r2SCANh run on MgZn₂BeS₄ [I4̄2m, #121] finished: cell volume (16 atoms) = 301.3 Å³
r2SCAN+D3(BJ)-ATM run on C₂MgN₂Se₂ [P2₁/c, #14] finished: unit-cell volume = 274.0 Å³, number of formula units Z = 2
PET-MAD-S 1.6+D3(BJ) (machine-learned potential) run on Na₄H₄ClF₇ [Cm, #8] finished: cell volume V (Z = 2) = 376.4 Å³
DFT-HSE06 run on zinc-blende CdS [F-43m] finished: unit cell volume (8 atoms) = 203.9 Å³, volume per atom = 25.49 Å³
r2SCAN+D3(BJ) run on MgO4 [P2/m] finished: unit cell volume = 58.24 Å³, number of formula units Z = 1
DFT-PBEsol run on hcp Tb [P63/mmc] finished: volume of the unit cell (2 atoms) = 60.94 Å³, volume per atom = 30.47 Å³
DFT-PBEsol run on Pt2Pd2AlZn3 [Fmm2] finished: unit cell volume (32 atoms) = 445.2 Å³, volume per atom = 13.91 Å³
DFT-r2SCAN run on antiperovskite Ca3SnO [Pm-3m] finished: unit-cell volume (5 atoms) = 111.8 Å³
DFT-r2SCAN run on NaGdTi₂O₆ [Pmn2₁, #31] finished: unit cell volume (20 atoms) = 222.4 Å³
DFT-r2SCAN run on LuSc₅Se₄P₄ [P1̄, #2] finished: unit-cell volume (Z = 1) = 317.4 Å³
SevenNet-l3i5 (machine-learned potential) run on Pb₃SnS₄ [C2/m, #12] finished: cell volume V = 425.1 Å³, number of formula units Z = 2
DFT-r2SCAN run on LaPdBi [P6₃mc, #186] finished: unit cell volume = 158.8 Å³, number of formula units Z = 2, volume per atom = 26.46 Å³
PET-OMat-S (machine-learned potential) run on ordered AlP₀.₈Sb₀.₂ [C2/m, #12] finished: unit cell volume = 356.7 Å³, number of atoms in the cell = 20, volume per atom = 17.84 Å³
r2SCAN+rVV10 run on BiCrBPTe6 [P1] finished: cell volume (10 atoms) = 291.7 Å³, volume per atom = 29.17 Å³
DFT-HSE06 run on Rb₂GdScO₄ [P2/m, #10] finished: volume of the conventional unit cell (Z = 1) = 129.5 Å³, volume per atom = 16.19 Å³
PBE0 run on NaScTi₂O₆ [R3, #146] finished: unit cell volume (hexagonal axes, 30 atoms) = 396.3 Å³
r2SCAN+D3(BJ)-ATM run on MgInAlO4 [Imma] finished: unit-cell volume = 309.5 Å³, number of atoms in the cell = 28
DFT-r2SCAN run on ordered LiBr₀.₇₅Cl₀.₂₅ [Pm3̄m, #221] finished: unit cell volume (8 atoms) = 158.4 Å³
DFT-PBE run on HfCo3P2 [P6/mmm] finished: volume of the conventional unit cell (6 atoms) = 74.01 Å³
DFT-PBE run on scheelite-type europium(II) tungstate finished: cell volume (Z = 4) = 350.2 Å³
DFT-r2SCAN run on Zn₃Ti₂O₇ [Cmc2₁, #36] finished: cell volume V = 488.6 Å³, number of atoms in the cell = 48, volume per atom = 10.18 Å³
DFT (LDA) run on TiCu₄ZnAl₂ [P4/mmm, #123] finished: cell volume (Z = 1) = 100.8 Å³
DFT-r2SCAN run on ScGeH [Cmcm, #63] finished: unit cell volume (Z = 4) = 158.0 Å³, volume per atom = 13.17 Å³
r2SCAN+D3(BJ)-ATM run on BaSbO₂Cl [Cmcm, #63] finished: volume of the unit cell (Z = 4) = 414.7 Å³
SevenNet-0 (machine-learned potential) run on Co₂PtSi₆ [P3̄m1, #164] finished: unit cell volume (9 atoms) = 125.8 Å³
SOGGA run on Cr₂Mn₃In [P4/mmm, #123] finished: volume of the conventional unit cell (Z = 1) = 72.32 Å³
DFT-r2SCAN run on Ba₂PtIrN₂ [Pmmm, #47] finished: unit-cell volume = 125.0 Å³, number of atoms in the cell = 6
DFT-PBEsol run on In₂AlAs₃ [P3m1, #156] finished: unit cell volume (Z = 1) = 158.2 Å³
DFT-r2SCAN run on Y₃Pt₄In₄ [Immm, #71] finished: volume of the conventional unit cell = 477.2 Å³, number of atoms in the cell = 22
CHGNet 0.3.0+D3(BJ) (machine-learned potential) run on Bi3NbO7 [C2221] finished: cell volume = 658.2 Å³, number of atoms in the cell = 44, volume per atom = 14.96 Å³
DFT (LDA) run on Sn₂CGe [P4̄m2, #115] finished: unit cell volume = 82.58 Å³, number of atoms in the cell = 4
B3LYP run on hcp gadolinium metal [P6₃/mmc, #194] finished: unit cell volume = 70.44 Å³, number of atoms in the cell = 2, volume per atom = 35.22 Å³